DFT results

Sn$_{4}$Cu$_{3}$ (No. 164) by DFT-PBEsol → unit cell volume (Z = 1) 139.2 Å³
WHfSe2Te2 (P-6m2) by r2SCAN+D3(BJ) → unit-cell volume (6 atoms) 148.8 Å³
Mn4Sb3 (C2/m) by DFT-r2SCAN → unit-cell volume 581.3 Å³, number of formula units Z 4, volume per atom 20.76 Å³
YInGaN3 (P21) by PET-OMat-S+D3(BJ) (machine-learned potential) → unit cell volume (Z = 2) 177.1 Å³
IrRu$_{2}$ (No. 164) by PET-OMat-S (machine-learned potential) → unit cell volume (3 atoms) 42.12 Å³
AgAuGa2Te8 (P-1) by HISS (remark: doubtful: it relaxed to a cell whose proportions differ from the given one's by over 8%) → cell volume V (Z = 1) 355.6 Å³, volume per atom 29.64 Å³
PdCu$_{3}$O$_{4}$ (No. 84) by DFT-r2SCAN → cell volume V 166.7 Å³, number of formula units Z 2
AlIn$_{3}$P$_{4}$ (No. 121) by DFT-HSE06 → unit cell volume 387.8 Å³, number of formula units Z 2, volume per atom 24.24 Å³
Ag$_{6}$Au$_{2}$Sb (No. 71) by DFT-PBEsol → unit cell volume (18 atoms) 317.1 Å³
Tl$_{2}$KCs$_{2}$F$_{5}$ (No. 84) by DFT-r2SCAN → unit-cell volume 466.4 Å³, number of atoms in the cell 20, volume per atom 23.32 Å³
Mn2OSe (I-42d) by PET-OMat-S (machine-learned potential) (remark: not the ground state) → conventional cell volume (Z = 4) 312.3 Å³
LuBa$_{2}$AsO$_{6}$ (No. 225) by MACE-MPA-0 (machine-learned potential) → unit cell volume 551.6 Å³, number of formula units Z 4